Computed values

Ca3Gd2Bi3 (P63/mcm, hexagonal); r2SCAN; shear modulus: 24 GPa; Young's modulus: 61 GPa
Mg4TiPt5 (P4/mmm); r2SCAN; shear modulus: 64.4 GPa; Young's modulus: 168 GPa; Poisson ratio: 0.30; density: 12 g/cm³; hydrostatic bulk modulus: 143 GPa; universal anisotropy index: 0.88
Co3ZnAl2 (P4/mmm, tetragonal); r2SCAN; shear modulus: 117 GPa; Young's modulus: 278 GPa; Poisson ratio: 0.19; density: 7.19 g/cm³; hydrostatic bulk modulus: 147 GPa; universal anisotropy index: 0.68
LiScRuTe (F-43m, cubic); r2SCAN; shear modulus: 58 GPa; Young's modulus: 149 GPa
Ti3AlC2 (P63/mmc); r2SCAN; shear modulus: 139 GPa; Young's modulus: 326 GPa [experiment: shear modulus = 124 GPa, Young's modulus = 297 GPa]
ErMn6Ge6 (P6/mmm, hexagonal); r2SCAN; shear modulus: 97.7 GPa; Young's modulus: 236 GPa; Poisson ratio: 0.21; density: 8.24 g/cm³; hydrostatic bulk modulus: 135 GPa; universal anisotropy index: 0.11
Ba12RhAu6 (R-3, rhombohedral); r2SCAN; shear modulus: 8.0 GPa; Young's modulus: 21.3 GPa; Poisson ratio: 0.33; density: 5.98 g/cm³; hydrostatic bulk modulus: 20.6 GPa; universal anisotropy index: 0.55
LaMg4In2 (Pnnm, orthorhombic); r2SCAN; shear modulus: 30 GPa; Young's modulus: 74 GPa
Cr6AlGe (Pm-3, cubic); r2SCAN; shear modulus: 101 GPa; Young's modulus: 219 GPa; Poisson ratio: 0.08; density: 6.52 g/cm³; hydrostatic bulk modulus: 87.9 GPa; universal anisotropy index: 0.01
SrAgP3O9 (P-1); r2SCAN; shear modulus: 24.3 GPa; Young's modulus: 64.2 GPa; Poisson ratio: 0.32; density: 3.81 g/cm³; hydrostatic bulk modulus: 54.9 GPa; universal anisotropy index: 1.3
LiAlCr4S8 (F-43m, cubic); r2SCAN; shear modulus: 39 GPa; Young's modulus: 100 GPa
CaB2C14 (Cmmm, orthorhombic); r2SCAN; shear modulus: 83 GPa; Young's modulus: 204 GPa